Simulation summary

crystal & space group & theory & result \\
\hline
CaPdTeO6 & P312 & HSE & volume of the unit cell (9 atoms) 116.0 Å³; volume per atom 12.89 Å³ \\
CuPtO2 & C2/m & r²SCAN & cell volume (8 atoms) 106.9 Å³ \\
Tl$_{2}$TeO$_{3}$ & C2/m, #12 & SevenNet-l3i5 (machine-learned potential) & conventional cell volume (24 atoms) 556.0 Å³ \\
Li2ICl & Fd-3m & r²SCAN+rVV10 & unit cell volume 1381 Å³; number of formula units Z 16 \\
CdHgZn$_{3}$Te$_{5}$ & R3m, #160 & PET-OMat-S (machine-learned potential) & unit-cell volume (hexagonal axes) 969.2 Å³; number of formula units Z 3 \\
RhTeBr & P3m1, #156 & r²SCAN+rVV10 & conventional cell volume (Z = 1) 75.45 Å³ \\
Cu$_{5}$Co$_{3}$Ni$_{6}$ & Cm, #8 & GGA-PBEsol & unit cell volume (Z = 2) 300.0 Å³ \\
InN & P$\bar{6}$m2, #187 & GGA-PBEsol & conventional cell volume (Z = 1) 26.09 Å³; volume per atom 13.04 Å³ \\
CaIn2P2 & P63/mmc & r²SCAN & unit cell volume 248.1 Å³; number of atoms in the cell 10 \\
Tl$_{3}$AsSe$_{3}$ & R3m, #160 & GGA-PBE & volume of the conventional unit cell (hexagonal axes) 790.0 Å³; number of formula units Z 3; volume per atom 37.62 Å³ \\
IrSn4 & P3121 & r²SCAN & volume of the unit cell 349.9 Å³; number of atoms in the cell 15; volume per atom 23.33 Å³ \\
HgTe & P3221 & r²SCAN+D4 & volume of the unit cell 188.9 Å³; number of atoms in the cell 6 \\